Calculated properties

perovskite TbScO₃ was studied in r²SCAN, where its maximum phonon wavenumber equals 693 cm⁻¹, its zone-center wavenumber ν_LO of the highest longitudinal mode equals 693 cm⁻¹, its average phonon wavenumber equals 333 cm⁻¹, its Θ_D from the first moment of the phonon DOS equals 638 K, its maximum phonon gap equals 25 cm⁻¹ and its energy of zero-point lattice vibrations equals 61.9 meV atom⁻¹.
perovskite CaHfS₃ was studied in r2SCAN, averaged at 300 K, over all directions, where its direction-averaged hole mass equals 0.52 m_0.
Within r²SCAN, the 121Sb nuclear gamma resonance (NGR) spectrum of Fe₂V₃Sb(PO₄)₆ (P1, No. 1) is found to have a chemical isomer shift of antimony with respect to InSb of 9.40 mm/s, an e²qQ for Sb of -1.00 mm/s, a principal component of the electric field gradient at the antimony site of 2.29 ×10²¹ V/m² and an electric field gradient asymmetry η at the antimony nucleus of 0.66.
Within r2SCAN+rVV10 shifted to the HSE06 gap, Rb2MnSiTe4 (I-42m) is found to have a long-wavelength index of refraction of 2.43, an electronic dielectric constant of 5.92, a n at 589 nm of 2.68, a static electronic birefringence of 0.239, a birefringence value (Δn) at λ = 589 nm of 0.324 and a lowest photon energy with direct absorption coefficient α_dir ≥ 1 μm⁻¹ of 2.36 eV.